Calculated properties

Within r2SCAN meta-GGA, a (100) slab of ordered LiMg0.25Hg0.75 [Immm, orthorhombic] is found to have a surface energy of 0.63 J m-2.
Within r2SCAN meta-GGA, a (10-12) slab of Zr2Nb2Mn3Fe3Si2 [P-6m2, hexagonal] is found to have a surface energy of 2.35 J m-2.